Simulation summary

1. FeIr₃ (Pm3̄m, no. 221): r2SCAN average atomic basin volume of iron from Bader analysis 9.0 Å³, average atomic basin volume of iridium from Bader analysis 15.4 Å³
2. Ba3Hf2TiO9 (P-3m1), (10-12) surface, ending in half a plane of O over Ba3Hf2TiO3, from the bulk band edges: HSE06 surface ionization potential (IP) 5.77 eV
3. Sc₅Pt₂Au₃Sn₃Bi₂ (Imm2, no. 44): HSE06 calculated minimum direct band gap 0.55 eV, ρ 9.71 g/cm^3, energy relative to competing phases 0 meV per atom
4. CaAgBiF₆ (P4₂nm, no. 102): r2SCAN energy above the ground-state hull 88 meV per atom, E_coh per atom 4.14 eV atom⁻¹, ρ 5.03 g/cm^3, DFT+SOC formation energy -2.684 eV atom⁻¹